Simulation summary

According to r2SCAN+U, ordered PbZr₀.₅Ti₀.₅O₃ (P4mm, tetragonal) has a unit cell volume of 137.9 Å³ and a number of atoms in the cell of 10.